First-principles data

UPtKS3 [#63] by DFT (r2SCAN) -> nearest-neighbour bond length d(Pt–S) 2.39 Å, nearest-neighbour bond length d(U–S) 2.71 Å, nearest-neighbour bond length d(K–S) 3.24 Å
Ag2Mg2Sr [#139] by DFT (r2SCAN) -> nearest-neighbour bond length d(Mg–Ag) 2.72 Å, nearest-neighbour bond length d(Sr–Ag) 3.56 Å
Tl2Te3 [#9] by r2SCAN+rVV10 -> shortest Te–Te bond length 2.83 Å, nearest-neighbour bond length d(Tl–Te) 3.30 Å
RhCeSb [#216] by DFT (r2SCAN) -> nearest-neighbour bond length d(Ce–Rh) 2.85 Å, nearest-neighbour bond length d(Rh–Sb) 2.85 Å
USr2F8 [#12] by r2SCAN+U -> nearest-neighbour bond length d(U–F) 2.19 Å, nearest-neighbour bond length d(Sr–F) 2.40 Å
C3H8CaNO7P [#4] by r2SCAN+rVV10 -> nearest-neighbour bond length d(O–H) 0.98 Å, nearest-neighbour bond length d(N–H) 1.03 Å, nearest-neighbour bond length d(C–H) 1.09 Å, nearest-neighbour bond length d(C–O) 1.24 Å, nearest-neighbour bond length d(P–O) 1.51 Å, nearest-neighbour bond length d(Ca–O) 2.28 Å
Cu2O3H3Cl [#12] by r2SCAN+U -> nearest-neighbour bond length d(O–H) 0.97 Å, nearest-neighbour bond length d(Cu–O) 1.95 Å, nearest-neighbour bond length d(H–Cl) 2.10 Å
SrCaCuAs2 [Cmc21] by DFT (r2SCAN) -> nearest-neighbour bond length d(Cu–As) 2.45 Å, nearest-neighbour bond length d(Ca–As) 2.89 Å, nearest-neighbour bond length d(Sr–As) 3.10 Å
Pd4Sc3Y2Si6 [#71] by DFT (r2SCAN) -> shortest Si–Si bond length 2.31 Å, nearest-neighbour bond length d(Pd–Si) 2.45 Å, nearest-neighbour bond length d(Sc–Si) 2.74 Å, nearest-neighbour bond length d(Y–Si) 2.82 Å
ZnPt15Mg4 [#123] by DFT (r2SCAN) -> shortest Pt–Pt bond length 2.75 Å, nearest-neighbour bond length d(Pt–Zn) 2.75 Å, nearest-neighbour bond length d(Mg–Pt) 2.77 Å
Sn3Ba2S8 [#12] by r2SCAN+rVV10 -> nearest-neighbour bond length d(Sn–S) 2.53 Å, nearest-neighbour bond length d(Ba–S) 3.05 Å
InScY2S6 [#146] by DFT (r2SCAN) -> nearest-neighbour bond length d(Sc–S) 2.55 Å, nearest-neighbour bond length d(In–S) 2.57 Å, nearest-neighbour bond length d(Y–S) 2.70 Å